Calculated properties

Task: estimate the r2SCAN meta-GGA result for ordered Hf₀.₂₅Zr₀.₇₅Sb₀.₅P₀.₅ (space group No. 156) (remark: metallic, and in good metals electrons carry most of the heat).
Answer: ratio of bulk to shear moduli (K/G) 1.67, speed of longitudinal sound waves 5.44 km s⁻¹, shear-wave speed cs 3.14 km s⁻¹, average sound speed v_avg 3.48 km s⁻¹, ΘD 375 K and amorphous limit of the lattice thermal conductivity 0.85 W/m·K

Task: estimate the r²SCAN+U+rVV10 result for CuHgO2 (space group C2/m).
Answer: magnetic moment 0.00 μB/atom

Task: estimate the HSE06 with spin–orbit coupling result for PtBaSi (space group No. 198).
Answer: Seebeck coefficient S of the undoped material at 300 K 7 μV K⁻¹, Seebeck coefficient S of the undoped material at 600 K 13 μV K⁻¹ and Seebeck coefficient S of the undoped material at 900 K 16 μV K⁻¹

Task: estimate the r2SCAN meta-GGA result for Ru₅Si₃ (space group No. 193).
Answer: ΔHf -0.43 eV per atom

Q: What does r²SCAN+U give for a neutral Y vacancy in Y2MoO5 (space group Pnma) (Y-rich)?
A: The ΔEf is 7.67 eV.

Task: estimate the r²SCAN+U result for PaFe₂Tl₃O₆ (space group No. 164).
Answer: mh* (ab plane) 17 m_0 and hole effective mass along the c axis 5.9 m_0

Q: What does HSE06 hybrid DFT give for ordered Hg₀.₅Zn₀.₅Se (space group No. 160)?
A: The theoretical electronic band gap is 0.76 eV.

Task: estimate the r²SCAN+rVV10 with HSE06 band edges result for Li_{Mg} in Mg₂Na₁₄Te₉ (space group No. 147) (remark: further charges may be stable).
Answer: 0–0 transition energy for electron capture starting from charge state 0 1.94 eV, relaxation energy for electron capture in charge state 0 0.57 eV, mean phonon energy ħω for electron capture at q = 0 22 meV, lower limit on the Huang–Rhys factor for electron capture by a center of charge 0 26.1, classical barrier height Eb for radiationless electron capture at defect charge 0 0.83 eV and emission maximum assuming radiative electron capture by a center of charge 0 1.37 eV

Q: What does r2SCAN meta-GGA give for the AlGaSb₂(110)–Ho interface?
A: The interface energy E_int is -2.19 J/m2.

Task: estimate the r²SCAN+rVV10 result for AgTlB₂Cl₈ (space group No. 148).
Answer: Tl 6s electron count per atom (filled states) 2.0, mean energy of the filled thallium 6s states measured from the valence band edge -2.94 eV, Tl 6p electron count per atom (filled states) 0.7, Ag 4d electron count per atom (filled states) 9.9, mean energy of the filled silver 4d states measured from the valence band edge -1.49 eV and B 2p electron count per atom (filled states) 2.1

Q: What does PBEsol+DMFT at 600 K with a fixed double counting, paramagnetic give for CoFe₃Pr₂Ge₄ (space group No. 115) (remark: 4f levels left out; 4f moments left out)?
A: The paramagnetic DMFT band gap is 0.0 eV, the DMFT quasiparticle mass enhancement m*/mb is 2.18, the γ per formula unit (DMFT) is 56.2 mJ/(mol K²), the DMFT instantaneous local magnetic moment is 2.169 μB and the long-lived local magnetic moment (DMFT) is 1.39 μB.

Task: estimate the r2SCAN meta-GGA result for Mg₂LaH₇ (space group No. 92) (remark: signs depend on the cell's orientation).
Answer: clamped-ion electro-optic coefficient r41 0.00 pm/V

Q: What does r²SCAN+U give for NiBiSr₂O₆ (space group No. 87)?
A: The CBM effective mass is 1.10 m_0.

Q: What does HSE06 hybrid DFT give for BaPdAgCd (space group R3m)?
A: The minimum optical phonon frequency ω_min at the Γ point (imaginary modes negative) is 52.72 1/cm.

Q: What does SCAN give for MnScSb2 (space group P-3m1) (remark: doubtful: it includes the strain energy of another functional's geometry)?
A: The ΔHf is -0.59 eV per atom.

Q: What does r2SCAN meta-GGA give for ZnScLa₄ (space group No. 123)?
A: The intensity reflection coefficient at 450 nm is 64 %, the intensity reflection coefficient at 550 nm is 66 %, the intensity reflection coefficient at 633 nm is 66 % and the intensity reflection coefficient at 650 nm is 66 %.

Task: estimate the PET-OMat-S (machine-learned potential) result for Ti2InSi (space group P4/mmm).
Answer: ΔHf -0.36 eV per atom

Task: estimate the r2SCAN meta-GGA result for LaInNa₂IBr₅ (space group No. 1).
Answer: density 3.807 g cm⁻³, mean NN distance 2.984 angstrom, lattice parameter a 7.603 angstrom, unit-cell parameter b 7.715 angstrom, c-axis length 8.241 angstrom and avg. NN distance at the La site (6 neighbors) 3.001 angstrom

Task: estimate the r2SCAN meta-GGA result for Ba4SrIn5Sn (space group P-6m2).
Answer: mean Bader basin volume V_Bader of Ba 32.0 Å^3, mean Bader basin volume V_Bader of Sr 24.6 Å^3, mean Bader basin volume V_Bader of In 33.8 Å^3 and mean Bader basin volume V_Bader of Sn 69.0 Å^3

Task: estimate the r²SCAN+rVV10 result for ScYLaTe₃ (space group No. 11).
Answer: atomic volume 30.5 Å³ per atom

Q: What does r2SCAN meta-GGA give for Ru₃Co₃Nb₂ (space group No. 47)?
A: The Nb 4d PDOS at EF (states/eV/Nb atom) is 0.42, the Co 3d PDOS at EF (states/eV/Co atom) is 0.75 and the Ru 4d PDOS at EF (states/eV/Ru atom) is 0.91.

Q: What does r²SCAN+rVV10 give for a (11-1) slab of vendidaite (Al₂(SO₄)(OH)₃Cl·6H₂O) (O (out of OH₂) termination above H, 2 H (out of OH₂) and H)?
A: The E_surf is 0.43 J/m2.

Task: estimate the r²SCAN+U result for MoGaSr₄O₈ (space group No. 65).
Answer: Ga 4s electron count per atom (filled states) 0.5, mean energy of the filled gallium 4s states measured from the valence band edge -7.39 eV, Ga 4p electron count per atom (filled states) 0.7, mean energy of the filled gallium 4p states measured from the valence band edge -5.10 eV, Mo 4d electron count per atom (filled states) 3.5 and mean energy of the filled molybdenum 4d states measured from the valence band edge -5.09 eV

Q: What does r²SCAN+rVV10 give for Rb3NaU2Te6 (space group C2/m)?
A: The μ0M is 0.10 T and the degree of spin polarisation at the Fermi energy is 100 %.

Q: What does r2SCAN meta-GGA give for Pd₂CaSi₂(001) surface (space group No. 139) (Ca termination above Si and, on the other side, Si termination above 2 Pd)?
A: The avg. surface energy γs is 1.34 J/m2 and the mean direction-averaged surface stress (tensile positive) is -0.1 N/m.

Q: What does r²SCAN with spin–orbit coupling give for holes in LaZr2F11 (space group Ibam) (remark: The holes are so heavy that they may hop rather than move in bands, which the calculation assumes)?
A: The Seebeck coefficient (1e+18 cm⁻³ doping, 600 K) is 815 μV K⁻¹, the Seebeck coefficient (1e+19 cm⁻³ doping, 600 K) is 617 μV K⁻¹, the Seebeck coefficient (1e+20 cm⁻³ doping, 600 K) is 419 μV K⁻¹ and the Seebeck coefficient (1e+21 cm⁻³ doping, 600 K) is 224 μV K⁻¹.

Q: What does r2SCAN meta-GGA give for Co₂Fe₇Lu₃(11-26) surface (space group No. 166)?
A: The electron work function is 3.72 eV.

Q: What does r²SCAN shifted to the HSE06 gap give for RaTlNaO₃ (space group No. 15)?
A: The refractive index at 589 nm for light polarized at 5° to a is 2.13, the refractive index at 589 nm for light polarized nearly perpendicular to the ab plane is 2.18 and the b-axis refractive index at 589 nm is 2.24.

Q: What does r2SCAN meta-GGA give for SrBaAsI (space group No. 160)?
A: The r2SCAN Eg w/o SOC is 1.63 eV.

Task: estimate the r2SCAN meta-GGA result for Ga₂Zn₃La (space group No. 12).
Answer: unscreened Drude plasma frequency ħω_p 3.77 eV, smallest principal Drude plasma energy ħω_p 3.27 eV, lowest-energy plasmon 13.02 eV, αs (opaque sample) 40 %, daylight transmission at 10 nm thickness 15 % and width of the hyperbolic frequency range 0.00 eV

Q: What does Boltzmann equation in r²SCAN+U give for orthorhombic vanadium(III) phosphate (space group No. 63)?
A: The relative contribution of phonon coherences to the lattice thermal conductivity at 600 K (BTE, r2SCAN+U) is 4.67 % and the mean phonon Γ/ω at 600 K (r2SCAN+U BTE) is 1.97 %.

Q: What does r2SCAN meta-GGA give for Ti₃La₂O₉ (space group No. 2) (remark: without LO-TO splitting)?
A: The maximum zone-center phonon frequency (no LO-TO splitting) is 840 1/cm.